DFT results

Al5NbTi2 (P4/mbm) | DFT (r2SCAN) | ρ: 4.21 g/cc | energy above the lowest-energy combination of other phases: 16 meV atom⁻¹ | cohesion energy: 4.67 eV per atom | total density of states (TDOS) at E_F: 0.43 per eV per atom
antimony(III) oxyfluoride (SbOF) (Pnma) | r²SCAN+rVV10 | O NQCC (absolute value): 4.60 MHz | highest O NQR frequency: 1.30 MHz | main component V_zz of the EFG tensor at F: -6.67 ×10²¹ V/m² | EFG asymmetry parameter η at the F site: 0.65
NiCs2H4F10 (P21/c) | r²SCAN+U | mean atomic volume: 14.2 Å³ per atom
GaBe2CuSe4 (I-42m) | DFT (r2SCAN) (remark: signs depend on the cell's orientation) | Pockels tensor component r63: -0.78 pm/V | Pockels tensor component r41: -0.71 pm/V
Cs7RbSn4Br6Cl18 (Cmm2) | DFT (r2SCAN) | shear elastic modulus: 6 GPa | modulus of elasticity in tension: 16 GPa
CaAgSeCl (R-3m), +1.5% biaxial strain in the (0001) plane | MACE-MPA-0+D3(BJ) (machine-learned potential) | frequency of the lowest Γ-point optical mode (negative values denote imaginary frequencies): 45.21 cm⁻¹
antimony trisulfide (Sb2S3) (C2/m), Al substituting for Sb (Al(Sb)), site 4i at 0.25 0 0.68, in the growth that favours it most | r²SCAN+rVV10 with HSE06 band edges (remark: further charges may be stable) | formation energy at the VBM for charge state 0: 0.86 eV | formation energy at the VBM for charge state -1: 2.55 eV | formation energy at the VBM for charge state -2: 3.26 eV
GaFeMg (Pnma) | DFT (r2SCAN) | E_f: -0.13 eV per atom
ZrTa3Ge2 (Fmm2) | DFT (r2SCAN) | ρ: 12.38 g/cc | average nearest-neighbor distance ⟨d_NN⟩: 2.683 angstrom | length of lattice vector a: 5.264 angstrom | lattice parameter b: 8.964 angstrom | unit-cell edge length c: 8.864 angstrom | average of the 10 shortest interatomic distances from the Ge site: 2.696 angstrom
orthorhombic silver indium sulfide, H in an interstitial position (H(i)) | hybrid DFT (HSE06) | E(+1/0) - E_VBM: 1.58 eV | E_CBM - E(+1/0): 0.02 eV
SiGe (110) [F-43m] on an Ag2SO4 (011) [Fddd] substrate | r²SCAN+rVV10 | separation work: 1.46 J m-2 | smallest cross-interface atomic separation: 1.75 angstrom | interface dipole: 1.09 eV
AgCsAsCl6 (C2), +1% uniaxial strain along [001], other dimensions held | DFT (PBEsol) | frequency of the lowest Γ-point optical mode (negative values denote imaginary frequencies): 26.62 cm⁻¹